First-principles data

DFT-PBEsol predicts that monoclinic PrGaSe₂ in Pm has a net moment of 0.50 μB/atom.